DFT results

crystal, symmetry, method, result
ZrSc₃Mo₆Cr₂, "R3m, rhombohedral", DFT-r2SCAN, unit cell volume (hexagonal axes) 622.2 Å³; number of atoms in the cell 36; volume per atom 17.28 Å³
VB3, R-3m, vdW-DF3-opt2, unit cell volume (hexagonal axes) 200.3 Å³; number of atoms in the cell 24
ordered PbGeS₀.₅Se₃.₅, "Cm, monoclinic", rev-vdW-DF2, unit cell volume (24 atoms) 594.2 Å³; volume per atom 24.76 Å³
CsAg₅Te₃, "P4₂/mnm, tetragonal", PBE+D3, unit cell volume (36 atoms) 952.2 Å³
Ta₂AgAl₃, "P6₃/mmc, hexagonal", DFT-r2SCAN, unit cell volume 189.5 Å³; number of formula units Z 2
2H-AgGaO2, P63/mmc, PBE+D3, unit cell volume (8 atoms) 98.84 Å³
SrTeO3, C2/c, r²SCANh, unit cell volume (Z = 32) 3018 Å³
ordered Ta₀.₅Nb₀.₅N, "P-6, hexagonal", PET-MAD-S 1.6 (machine-learned potential), unit cell volume (12 atoms) 137.7 Å³